r²SCAN+rVV10 with HSE06 band edges gives a Se-on-Te antisite defect in ordered CdTe0.5Se0.5 [I-42d] (at the allowed chemical potentials that minimize its formation energy) an E_form at the VBM (q = 0) of 0.02 eV. r2SCAN meta-GGA gives CaB2C [P42/mbc] a small-sphere absorption in water over the 400–700 nm range of 25 μm²/μm³ and a small-sphere absorption in water over the 700–1350 nm range of 13 μm²/μm³. HSE06 hybrid DFT gives HfNb2V3N6 [P312] (remark: doubtful) a near-Fermi-level density of states (DOS, window half-width ≈ 0.4 eV) of 0.147 states/eV per atom, a DOS spin polarization near E_F of -70.06 % and a highest spin magnetic moment among all atomic sites of 1.741 μB. TASK gives KMnF3 [I4/mcm] (remark: not the ground state) a magnetic moment of 1.00 μ_B/atom. r2SCAN meta-GGA predicts that ordered Hf0.5Ti0.5Ge2 [Amm2] has an ε′(633 nm) of 9.8 and an ε_2 at 633 nm of 29. r2SCAN meta-GGA gives CaYSc2 [P4mm] a formation energy of 0.10 eV/atom. r²SCAN+U+rVV10 predicts that Na3Li3MnBr8 [R-3m] has a manganese electric field gradient (EFG) asymmetry parameter of 0.00, an absolute value of the nuclear quadrupole coupling constant of manganese of 3.33 MHz and a highest-frequency Mn NQR line of 0.998 MHz. OFR2 predicts that Ba2HoSbO6 [Fm-3m] (remark: not the ground state) has a magnetic moment of 0.40 μ_B/atom. r2SCAN meta-GGA gives AgAuTa2S4 [P-3m1] an atomic volume of 18.7 Å³ per atom. r²SCAN+U shifted to the HSE06 gap gives RbNiCr2O8 [P-3] a calculated offset of the absorption onset above the band gap of 0.06 eV, a direct absorption edge (α = 10 μm⁻¹) of 2.43 eV, a direct absorption coefficient at 589 nm of 2.1 per μm and a maximum theoretical PV efficiency for a 0.5-micrometer-thick absorber (direct absorption only) of 20.1 %. r²SCAN+rVV10 predicts that C2/m Hf2Te(001) on R3m InSe(0001) has a closest atomic contact across the interface of 2.62 Å and an interfacial dipole of -1.22 eV. r2SCAN meta-GGA predicts that BaSr4Al9 [R-3m] has a barium electric field gradient (V_zz) of -3.48 ×10²¹ V/m², a barium electric field gradient (EFG) asymmetry parameter of 0.00, an absolute value of the nuclear quadrupole coupling constant of barium of 19.9 MHz and a highest-frequency Ba NQR line of 9.93 MHz. r2SCAN meta-GGA gives Sc2Ir3Al [Cmmm] an atomic volume of 15.5 Å³ per atom. r²SCAN with HSE06 band edges predicts that Mo in an interstitial position in tetragonal ZrO2 (remark: further charges may be stable) has a trap level E_t − E_v (6+/5+) of 2.15 eV, a trap depth E_c − E_t (6+/5+) of 3.56 eV, a trap level E_t − E_v (5+/3+) of 2.49 eV, a trap depth E_c − E_t (5+/3+) of 3.22 eV, a trap level E_t − E_v (3+/2+) of 2.65 eV and a trap depth E_c − E_t (3+/2+) of 3.06 eV. r2SCAN meta-GGA gives Co2Al3 [I4/mmm] an average interband dielectric loss factor ε″ over the 800–2500 nm band of 16. r2SCAN meta-GGA gives Ta2V3Ni [R-3m] a DOS at E_F with SOC of 1.06 per eV per atom and a SOC-corrected cohesive energy of 5.74 eV/atom. r²SCAN+SOC gives holes in Ba7In2Se6F8 [C2/m] an absolute Seebeck coefficient S(T = 600 K) at doping level N = 1e+18 cm⁻³ of 629 uV/K, an absolute Seebeck coefficient S(T = 600 K) at doping level N = 1e+19 cm⁻³ of 431 uV/K, an absolute Seebeck coefficient S(T = 600 K) at doping level N = 1e+20 cm⁻³ of 237 uV/K and an absolute Seebeck coefficient S(T = 600 K) at doping level N = 1e+21 cm⁻³ of 87 uV/K. r2SCAN meta-GGA predicts that ZrTaCr [Imma] has an atomic volume of 18.4 Å³ per atom. r²SCAN+rVV10 predicts that ordered Hf0.5Ti0.5S2 [C2/m] has a ratio of bulk to shear moduli (K/G) of 1.41, a P-wave velocity V_P of 4.08 km s⁻¹, a sound velocity v_T (shear mode) of 2.46 km s⁻¹, an average speed of sound of 2.72 km s⁻¹, a Debye temperature T_D of 294 K and a minimum lattice thermal conductivity κ_min of 0.66 W/m-K. HSE06 hybrid DFT gives hexagonal perovskite Ba3ZnRu2O9 an ion-clamped dielectric constant of 5.11, a refractive index of 2.26, an optical anisotropy Δn of 0.202, a sub-bandgap reflectance of 0.149 and an electronic part of the polarisability (α_el) of 28.3 Å³ per formula unit. r2SCAN meta-GGA gives Ba3CoON2 [P4/mmm] a bulk modulus (K) of 64.9 GPa. r²SCAN+DMFT on the frontier bands at 600 K, paramagnetic gives rutile VO2 (bands: r2scan, kelvin: 600) a band gap in the paramagnetic state (frontier-band DMFT) of 0.0 eV. Measurements on VO2 (monoclinic, P21/c) find a band gap of 0.7 eV (low-temperature semiconducting phase). r²SCAN+U predicts that the (1 1 0) surface plane of La3CoO6 [Cmc21] (top layer O, then La, O and Co) has a γ_surf of 0.85 J/m2. r²SCAN+U predicts that Cu32Cd15PdO64 [P1] (remark: the magnetic order is undecided) has a maximum local magnetic moment of 0.54 μB, a magnetization of 0.02 T and an abs((N_↑ − N_↓)/(N_↑ + N_↓)) at E_F of 26 %. r2SCAN meta-GGA gives Zr3MnB7 [Cmcm] a d_NN(B–B) of 1.76 Å, a NN Mn–B separation of 2.22 Å and a NN Zr–B separation of 2.49 Å. r²SCAN+rVV10 predicts that SnSe(100) (Pnma) with a L12 VIr3(111) overlayer has a closest atomic contact across the interface of 2.58 Å and an interfacial dipole of 1.54 eV. HSE06+SOC predicts that holes in SrBiO2I [Cmcm] has an absolute Seebeck coefficient S(T = 600 K) at doping level N = 1e+18 cm⁻³ of 766 uV/K, an absolute Seebeck coefficient S(T = 600 K) at doping level N = 1e+19 cm⁻³ of 567 uV/K, an absolute Seebeck coefficient S(T = 600 K) at doping level N = 1e+20 cm⁻³ of 370 uV/K and an absolute Seebeck coefficient S(T = 600 K) at doping level N = 1e+21 cm⁻³ of 179 uV/K. the Bethe-Salpeter equation (on r²SCAN's bands) gives Li5Ag(PO4)2 [Pm] (gap: G0W0) a lowest singlet exciton binding energy from the Bethe–Salpeter equation of 1.695 eV, an energy of the first bright exciton relative to the lowest singlet exciton of 1166 meV, a splitting between the lowest singlet and the first non-dark singlet of 0.000 meV, a total oscillator strength of the first bright excitonic transition of 0.28 per nm³, a first bright exciton's oscillator strength in its most strongly absorbed polarisation of 0.8 per nm³ and a singlet–triplet energy gap ΔE_ST of 693.8 meV. r2SCAN meta-GGA predicts that VMnB2 [Pnma] has a calculated VBM–CBM gap of 0.00 eV. r2SCAN meta-GGA gives VW2 [P-3m1] a near-Fermi-level density of states (DOS, window half-width ≈ 0.2 eV) of 0.508 states/eV per atom, a mean Fermi velocity ⟨v_F⟩ of 6.112 10⁵ m/s, a direction-averaged Drude plasma frequency of 6.590 eV, a bare in-plane plasma frequency ω_p,ab of 6.400 eV, a bare c-axis plasma frequency ω_p,c of 6.954 eV and a product of resistivity and electron mean free path, averaged over directions of 9.102 10⁻¹⁶ Ω m². r²SCAN+U gives BaMoF5 [C2/c] an absolute value of the nuclear quadrupole coupling constant of molybdenum of 5.48 MHz and a highest-frequency Mo NQR line of 1.47 MHz. r2SCAN meta-GGA gives EuRuB4 [Pbam] a formation energy of -0.48 eV/atom.